crystal & symmetry & theory & remark & highest-frequency Γ mode without LO–TO splitting [1/cm] \\
\hline
ZrVWC2 & R3m & DFT (PBEsol) & without LO-TO splitting & 671 \\